Simulation summary

r2SCAN meta-GGA run on Ag₃SiS₄ (space group I-42m) finished: 400–700 nm absorption cross section per volume of a sphere in water in the small-particle limit = 2.5 μm²/μm³, 700–1350 nm absorption cross section per volume of a sphere in water in the small-particle limit = 18 μm²/μm³
r2SCAN meta-GGA run on barium zinc silicide BaZnSi (space group P6₃/mmc) finished: 400–700 nm absorption cross section per volume of a sphere in water in the small-particle limit = 13 μm²/μm³, 700–1350 nm absorption cross section per volume of a sphere in water in the small-particle limit = 4.9 μm²/μm³
r2SCAN meta-GGA run on La2Mg4RuAg (space group Amm2) finished: 400–700 nm absorption cross section per volume of a sphere in water in the small-particle limit = 22 μm²/μm³, 700–1350 nm absorption cross section per volume of a sphere in water in the small-particle limit = 5.8 μm²/μm³
r2SCAN meta-GGA run on ZrTi₂Ga intermetallic (space group P4/mmm) finished: 400–700 nm absorption cross section per volume of a sphere in water in the small-particle limit = 14 μm²/μm³, 700–1350 nm absorption cross section per volume of a sphere in water in the small-particle limit = 4.8 μm²/μm³
r2SCAN meta-GGA run on lanthanum nickel germanide LaNi₉Ge₄ (space group I4/mcm) finished: 400–700 nm absorption cross section per volume of a sphere in water in the small-particle limit = 19 μm²/μm³, 700–1350 nm absorption cross section per volume of a sphere in water in the small-particle limit = 6.7 μm²/μm³
r2SCAN meta-GGA run on Co₅Zn₃ intermetallic (space group Cmmm) finished: 400–700 nm absorption cross section per volume of a sphere in water in the small-particle limit = 18 μm²/μm³, 700–1350 nm absorption cross section per volume of a sphere in water in the small-particle limit = 4.2 μm²/μm³
r2SCAN meta-GGA run on Ca₂AuSn₃ intermetallic (space group Fmmm) finished: 400–700 nm absorption cross section per volume of a sphere in water in the small-particle limit = 14 μm²/μm³, 700–1350 nm absorption cross section per volume of a sphere in water in the small-particle limit = 6.1 μm²/μm³
r2SCAN meta-GGA run on Sc₄Cu₂AuZn intermetallic (space group R-3m) finished: 400–700 nm absorption cross section per volume of a sphere in water in the small-particle limit = 23 μm²/μm³, 700–1350 nm absorption cross section per volume of a sphere in water in the small-particle limit = 9.7 μm²/μm³
r2SCAN meta-GGA run on GdNiBC (space group P4/nmm) finished: 400–700 nm absorption cross section per volume of a sphere in water in the small-particle limit = 17 μm²/μm³, 700–1350 nm absorption cross section per volume of a sphere in water in the small-particle limit = 6.2 μm²/μm³
r2SCAN meta-GGA run on strontium copper silver nitride Sr₄CuAgN₂ (space group Amm2) finished: 400–700 nm absorption cross section per volume of a sphere in water in the small-particle limit = 28 μm²/μm³, 700–1350 nm absorption cross section per volume of a sphere in water in the small-particle limit = 4.5 μm²/μm³
r2SCAN+rVV10 run on calcium zirconium antimonide CaZrSb₂ (space group R-3m) finished: 400–700 nm absorption cross section per volume of a sphere in water in the small-particle limit = 14 μm²/μm³, 700–1350 nm absorption cross section per volume of a sphere in water in the small-particle limit = 6.3 μm²/μm³
r2SCAN meta-GGA run on scandium molybdenum silicide Sc₃Mo₂Si₃ (space group P6₃/mcm) finished: 400–700 nm absorption cross section per volume of a sphere in water in the small-particle limit = 14 μm²/μm³, 700–1350 nm absorption cross section per volume of a sphere in water in the small-particle limit = 4.0 μm²/μm³
r2SCAN meta-GGA run on thulium iridium germanide Tm₄Ir₇Ge₆ (space group Im-3m) finished: 400–700 nm absorption cross section per volume of a sphere in water in the small-particle limit = 7.7 μm²/μm³, 700–1350 nm absorption cross section per volume of a sphere in water in the small-particle limit = 3.1 μm²/μm³
r2SCAN+rVV10 run on samarium ytterbium selenide SmYbSe₃ (space group Cmcm) finished: 400–700 nm absorption cross section per volume of a sphere in water in the small-particle limit = 4.4 μm²/μm³, 700–1350 nm absorption cross section per volume of a sphere in water in the small-particle limit = 4.5 μm²/μm³
r2SCAN meta-GGA run on manganese uranium nitride MnU₂N₃ (space group Immm) finished: 400–700 nm absorption cross section per volume of a sphere in water in the small-particle limit = 15 μm²/μm³, 700–1350 nm absorption cross section per volume of a sphere in water in the small-particle limit = 7.9 μm²/μm³
r2SCAN meta-GGA run on Ba₂AuSn₃ intermetallic (space group Fmmm) finished: 400–700 nm absorption cross section per volume of a sphere in water in the small-particle limit = 14 μm²/μm³, 700–1350 nm absorption cross section per volume of a sphere in water in the small-particle limit = 5.1 μm²/μm³
r2SCAN meta-GGA run on Hf4AuInC2 (space group P-6m2) finished: 400–700 nm absorption cross section per volume of a sphere in water in the small-particle limit = 17 μm²/μm³, 700–1350 nm absorption cross section per volume of a sphere in water in the small-particle limit = 6.0 μm²/μm³
r2SCAN meta-GGA run on lanthanum gold zinc silicide La₃Au₂Zn₂Si₄ (space group Immm) finished: 400–700 nm absorption cross section per volume of a sphere in water in the small-particle limit = 13 μm²/μm³, 700–1350 nm absorption cross section per volume of a sphere in water in the small-particle limit = 5.2 μm²/μm³
r2SCAN meta-GGA run on Ti₂Au₈Zn intermetallic (space group C2/m) finished: 400–700 nm absorption cross section per volume of a sphere in water in the small-particle limit = 12 μm²/μm³, 700–1350 nm absorption cross section per volume of a sphere in water in the small-particle limit = 5.0 μm²/μm³
r2SCAN meta-GGA run on Y2Ni3AgSn4 (space group P-4m2) finished: 400–700 nm absorption cross section per volume of a sphere in water in the small-particle limit = 18 μm²/μm³, 700–1350 nm absorption cross section per volume of a sphere in water in the small-particle limit = 7.7 μm²/μm³
r2SCAN meta-GGA run on La₂AgAu₃ intermetallic (space group Imm2) finished: 400–700 nm absorption cross section per volume of a sphere in water in the small-particle limit = 29 μm²/μm³, 700–1350 nm absorption cross section per volume of a sphere in water in the small-particle limit = 7.0 μm²/μm³
r2SCAN meta-GGA run on Sr₂Rh₄CuSn₃ intermetallic (space group P-4m2) finished: 400–700 nm absorption cross section per volume of a sphere in water in the small-particle limit = 21 μm²/μm³, 700–1350 nm absorption cross section per volume of a sphere in water in the small-particle limit = 6.2 μm²/μm³
r2SCAN meta-GGA run on LaRh₂In intermetallic (space group P4/mmm) finished: 400–700 nm absorption cross section per volume of a sphere in water in the small-particle limit = 15 μm²/μm³, 700–1350 nm absorption cross section per volume of a sphere in water in the small-particle limit = 3.5 μm²/μm³
r2SCAN+rVV10 run on CaGa2Bi2 (space group R-3m) finished: 400–700 nm absorption cross section per volume of a sphere in water in the small-particle limit = 8.4 μm²/μm³, 700–1350 nm absorption cross section per volume of a sphere in water in the small-particle limit = 2.1 μm²/μm³
r2SCAN meta-GGA run on Y2SbO2 (space group I4/mmm) finished: 400–700 nm absorption cross section per volume of a sphere in water in the small-particle limit = 26 μm²/μm³, 700–1350 nm absorption cross section per volume of a sphere in water in the small-particle limit = 3.8 μm²/μm³
r2SCAN+rVV10 run on TiSeS (space group R3m) finished: 400–700 nm absorption cross section per volume of a sphere in water in the small-particle limit = 16 μm²/μm³, 700–1350 nm absorption cross section per volume of a sphere in water in the small-particle limit = 2.5 μm²/μm³
r2SCAN meta-GGA run on LaAu₉Sn₂ intermetallic (space group R-3m) finished: 400–700 nm absorption cross section per volume of a sphere in water in the small-particle limit = 17 μm²/μm³, 700–1350 nm absorption cross section per volume of a sphere in water in the small-particle limit = 4.9 μm²/μm³
r2SCAN meta-GGA run on LiSn2SeS3 (space group R-3m) finished: 400–700 nm absorption cross section per volume of a sphere in water in the small-particle limit = 3.2 μm²/μm³, 700–1350 nm absorption cross section per volume of a sphere in water in the small-particle limit = 3.0 μm²/μm³
r2SCAN meta-GGA run on yttrium nitride Y₄N₃ (space group I4/mmm) finished: 400–700 nm absorption cross section per volume of a sphere in water in the small-particle limit = 16 μm²/μm³, 700–1350 nm absorption cross section per volume of a sphere in water in the small-particle limit = 17 μm²/μm³
r2SCAN meta-GGA run on WRh₅Ga₄ intermetallic (space group P4/mmm) finished: 400–700 nm absorption cross section per volume of a sphere in water in the small-particle limit = 14 μm²/μm³, 700–1350 nm absorption cross section per volume of a sphere in water in the small-particle limit = 4.6 μm²/μm³
r2SCAN meta-GGA run on niobium vanadium boride Nb₃V₃B₄ (space group Amm2) finished: 400–700 nm absorption cross section per volume of a sphere in water in the small-particle limit = 12 μm²/μm³, 700–1350 nm absorption cross section per volume of a sphere in water in the small-particle limit = 4.4 μm²/μm³
r2SCAN meta-GGA run on Ca₃Pt₂In₃ intermetallic (space group P-62m) finished: 400–700 nm absorption cross section per volume of a sphere in water in the small-particle limit = 25 μm²/μm³, 700–1350 nm absorption cross section per volume of a sphere in water in the small-particle limit = 5.7 μm²/μm³